Simulation summary

1. Zr3ON(0001) surface (space group R-3, No. 148): RPBE RPBE adsorption energy of O -2.70 eV
2. NbCuAg(001) surface (space group P4/nmm, No. 129): RPBE RPBE adsorption energy of O 2.13 eV
3. BiPtSe(100) surface (space group P213, No. 198), slab: large: RPBE RPBE adsorption energy of O 1.977 eV, RPBE adsorption energy of OOH 3.96 eV, ΔE_O* − ΔE_OOH* from RPBE -1.98 eV